1. ordered ZnSe₀.₂Te₀.₈ (I4̄): WC calculated band gap 1.1 eV
2. Nb3Mo13 (Amm2), at 5 GPa: hybrid DFT (HSE06) DOS near E_F (about ±0.4 eV) 0.432 states/eV per atom
3. Ba₃Ta₄O₁₂ (Im3̄m): DFT (r2SCAN) elastic shear modulus 121 GPa, E 302 GPa
4. Na₃AmF₈ (I4/mmm): DFT (r2SCAN) ⟨q_Bader⟩(Na) 0.91 e, ⟨q_Bader⟩(Am) 2.86 e, ⟨q_Bader⟩(F) -0.70 e
5. Bi₂SiO₅ (Pnma): DFT (r2SCAN) splitting of the top two valence bands 0.00 eV
6. AlGaO₂Cl₂ (Pmm2): HSE06+D3 softest optical mode frequency at q = 0 (negative if unstable) 113.6 cm^-1
7. Fe₆₀Co₂₇B₁₃ glass: DFT (r2SCAN) (remark: a learned potential made the glass) density ρ 7.770 g/cm³, average CN 12.415, average bond distance 2.495 Å, formation energy per atom 0.041 eV/atom
8. Ta (110) bonded to rock salt-type HfC (110): r2SCAN+rVV10 interface distance d_int 1.25 Å
9. VGe₂ in contact with ZnTe (001): DFT (r2SCAN) specific interface energy γ_i 0.97 J/m2
10. CaTi2N3 (Immm): DFT (r2SCAN) net spin moment 0.0 μB per atom
11. Ni₂Cu₃Ga₈ (Cmmm): DFT (r2SCAN) ε_2^inter(3 eV) 15, ε_2^inter(5 eV) 7.8
12. Tl2Ru2O7 (Fd-3m): DFT (r2SCAN) highest spin moment in any atom-centred sphere 1.11 μB, mean spin splitting ⟨ΔE_s⟩ of the filled bands (topmost 1 eV) 0.068 eV, average spin splitting within 1 eV above the conduction band minimum 0.082 eV
13. Ca₂ZnS₃ (P3̄m1): DFT-PBEsol ε(0) 25
14. Pr₂O₂Te (P3̄m1): DFT-PBEsol enthalpy of formation -2.9 eV/atom
15. CaLa₂RuC₄ (C2/m): DFT (r2SCAN) (remark: metallic, and in good metals electrons carry most of the heat) B/G 2.45, longitudinal speed of sound 4.91 km s⁻¹, sound velocity v_T (shear mode) 2.52 km s⁻¹, Debye sound velocity v_D 2.83 km s⁻¹, θ_Debye 328 K, theoretical minimum κ_L 0.84 W/(m K)
16. BaSrHf₂O₆ (P4/mmm): DFT (r2SCAN) density ρ 7.965 g/cm³, nearest-neighbor distance averaged over all atoms 2.229 Å, cell parameter a 4.134 Å, c 8.268 Å, mean distance between the strontium site and the 4 closest atoms 2.886 Å
17. IrCoSi (P4/nmm): MS2 (remark: doubtful: it includes the strain energy of another functional's geometry) enthalpy of formation -0.3 eV/atom
18. CaY2H8 (Immm): DFT (r2SCAN) distance between nearest hydrogen atoms 2.18 Å, closest Y–H contact distance 2.20 Å, closest Ca–H contact distance 2.24 Å
19. Zr₂Ni₂InBi (I4̄2d): DFT (r2SCAN) hole effective mass in the ab plane 1.0 m_0, effective mass of holes in the c direction 1.1 m_0
20. VCoRuIr (Pmmm): r2SCAN + spin-orbit coupling Co orbital moment for magnetization along the b axis 0.056 μB, cobalt orbital moment m_orb for S ∥ c 0.039 μB
21. Ba₅Sb₃F (I4/mcm): r2SCAN+rVV10 average on-site IFC (Ba) 55 N/m, average on-site IFC (Sb) 57 N/m, average on-site IFC (F) 55 N/m
22. KHSe₃ (P1̄): r2SCAN+rVV10 convex hull distance ΔE_hull 50 meV atom⁻¹, cohesive energy (E_coh) 2.72 eV/atom, density ρ 3.46 g/cm³
23. Ag₂B₂TeS₂Se (C2), biaxially strained by +3.6% in the (001) plane: DFT-PBEsol energy relative to the unstrained structure 14.20 meV atom⁻¹, mean in-plane stress σ_∥ (positive = tensile) 3.333 GPa
24. orthorhombic gersdorffite (NiAsS): DFT (r2SCAN) magnetic polarization J 0.18 T, spin polarization at the Fermi level -42 %
25. AgMg (110) bonded to HfO₂ (210) (polar orthorhombic hafnia type): r2SCAN+rVV10 interface distance d_int 1.71 Å
26. HfFeZn₂ (Cmcm): DFT (r2SCAN) net spin moment 0.5 μB per atom
27. Sr₃Ag₂Ga₇ (R3̄m): DFT (r2SCAN) ε_1 at 633 nm -12, ε_2 at 633 nm 20
28. CdHgZn₂Se₄ (Amm2): Stillinger-Weber (force field) polycrystalline shear modulus in the Voigt-Reuss-Hill approximation 25.69 GPa, Young's modulus (Voigt–Reuss–Hill average) 67.26 GPa, ν_VRH 0.309, speed of sound (longitudinal, polycrystalline) 3.856 km s⁻¹, transverse wave speed c_T in a polycrystalline solid 2.027 km s⁻¹, Debye temperature from elastic constants 230.1 K
29. Hf₂TiPt₄Sb₄ (I4̄2m), free holes: HSE06 + spin-orbit coupling maximum PF/τ at 300 K 14 ×10¹⁰ W/(m K² s), maximum PF/τ at 600 K 33 ×10¹⁰ W/(m K² s), maximum PF/τ at 900 K 48 ×10¹⁰ W/(m K² s)
30. CaNi₄S₂O₆ (P3̄m1): DFT-PBEsol nearest-neighbor distance averaged over all atoms 1.992 Å, cell parameter a 5.760 Å, c 5.496 Å, average distance from O to its 3 nearest neighbors 1.912 Å
31. 4H-SiC/a-Sc₀.₇Tm₀.₃O₁.₅ interface: r2SCAN with hybrid band edges (remark: a learned potential made the glass; 4f levels left out) valence band offset (hole barrier) 2.378 eV
32. ordered Mg₀.₅Zn₀.₅O (I4₁/amd): DFT (r2SCAN) enthalpy of formation -2.3 eV/atom